First-principles data

[r2SCAN] hexagonal vanadium tungsten carbide V2WC3 (P6_3/mmc): unit cell volume = 112.6 Å³, number of atoms in the cell = 12
[r2SCAN] orthorhombic Ti-Bi compound Ti3Bi (Cmcm): unit cell volume = 300.2 Å³, number of atoms in the cell = 16, volume per atom = 18.76 Å³
[PBEsol] rhombohedral Rh4SiAs (R-3m): unit cell volume (hexagonal axes, 18 atoms) = 265.6 Å³
[SevenNet-0 (machine-learned potential)] monoclinic Sn3GeSi2N8 (Pm): unit cell volume = 196.9 Å³, number of formula units Z = 1, volume per atom = 14.06 Å³
[r2SCAN+U] KSrPuCl6 (P-31c): unit cell volume = 613.3 Å³, number of formula units Z = 2
[PBEsol] Sn2HfTiO6 (P4/mmm): unit cell volume = 128.5 Å³, number of formula units Z = 1, volume per atom = 12.85 Å³
[r2SCAN] rhombohedral Co-Pd-Sn compound CoPd2Sn4 (R-3m): unit cell volume (hexagonal axes) = 426.3 Å³, number of formula units Z = 3
[SevenNet-l3i5 (machine-learned potential)] double perovskite La2FeCoO6 (R-3): unit cell volume (hexagonal axes, Z = 3) = 362.4 Å³
[r2SCAN] tetragonal titanium molybdenum carbide Ti2Mo2C3 (I4/mmm): unit cell volume (Z = 2) = 160.9 Å³, volume per atom = 11.50 Å³
[PBEsol] tetragonal Ba-Ca-Pb compound BaCaPb (P4/nmm): unit cell volume (6 atoms) = 229.6 Å³, volume per atom = 38.27 Å³
[rev-vdW-DF2] MgCu2F12 (P-4m2): unit cell volume (Z = 1) = 197.4 Å³, volume per atom = 13.16 Å³
[r2SCAN] monoclinic Ti-Nb-W-Al compound Ti4NbWAl6 (C2/m): unit cell volume = 381.6 Å³, number of atoms in the cell = 24, volume per atom = 15.90 Å³
[PBE] monoclinic In8As5Sb3 (Cm): unit cell volume = 1019 Å³, number of formula units Z = 2
[r2SCAN+D3(BJ)] monoclinic In2Ga4Te3SSe2 (Cm): unit cell volume (Z = 2) = 699.5 Å³
[PBE] tetragonal HfSiO4 (I-4m2): unit cell volume (12 atoms) = 138.0 Å³
[PBEsol] orthorhombic indium gallium arsenide InGa3As4 (Amm2): unit cell volume = 384.6 Å³, number of atoms in the cell = 16
[r2SCAN] BaAg2SiSe2Te2 (C2): unit cell volume = 470.7 Å³, number of formula units Z = 2
[r2SCAN] trigonal Mg-Zr-Tc compound MgZr3Tc8 (P3m1): unit cell volume (12 atoms) = 201.4 Å³
[LDA] tetragonal Bi2O2Se (I4/mmm): unit cell volume = 181.3 Å³, number of atoms in the cell = 10
[r2SCAN] trigonal SrAl2Ge2O8 (P-3): unit cell volume = 189.9 Å³, number of atoms in the cell = 13
[LDA] Sr2AgMg (P4/mmm): unit cell volume = 120.4 Å³, number of atoms in the cell = 4
[GAM] tetragonal gallium vanadium oxide GaVO4 (I-4): unit cell volume (12 atoms) = 242.6 Å³, volume per atom = 20.22 Å³
[r2SCAN] CsAuHgTe2 (Cmme): unit cell volume = 760.5 Å³, number of formula units Z = 4
[r2SCAN+D3(BJ)] AgNCS (P21/m): unit cell volume = 145.3 Å³, number of atoms in the cell = 8, volume per atom = 18.16 Å³